DFT results

## TiPt5Zn2 (I4/mmm)
r2SCAN results
absorption of a small sphere in water (400 to 700 nm): 8.8 μm²/μm³
absorption of a small sphere in water (700 to 1350 nm): 2.7 μm²/μm³

## TiTaCAs (P-6m2)
r2SCAN results
absorption of a small sphere in water (400 to 700 nm): 13 μm²/μm³
absorption of a small sphere in water (700 to 1350 nm): 4.3 μm²/μm³